| formula | symmetry | functional | remark | result |
|---|---|---|---|---|
| TiSnS4 | P2221 | GGA-PBEsol | - | unit cell volume 306.5 Å³; number of formula units Z 2 |
| Nb2TiVSe8 | C2/m | PET-OMat-S (machine-learned potential) | - | unit-cell volume (Z = 2) 520.1 Å³ |
| NbS2 | R-3m | DFT-LDA | - | unit cell volume (hexagonal axes, Z = 3) 165.4 Å³ |
| Mn2V3GaS8 | R-3m | MACE-MPA-0 (machine-learned potential) | not the ground state | unit cell volume (hexagonal axes, 42 atoms) 785.8 Å³ |
| ZrPd2Cu | I4/mmm | r2SCAN+SOC | - | cell volume 123.9 Å³; number of atoms in the cell 8; volume per atom 15.49 Å³ |
| SiSe2 (silicon diselenide) | Ibam | HISS | - | unit cell volume 1053 Å³; number of formula units Z 12; volume per atom 29.25 Å³ |
| SrPbAsBr | Pmm2 | PBE+D3(BJ) | - | volume of the unit cell 168.9 Å³; number of atoms in the cell 4 |
| Pb2Ge3 | R3m | r2SCAN meta-GGA | - | cell volume (hexagonal axes, Z = 6) 902.6 Å³ |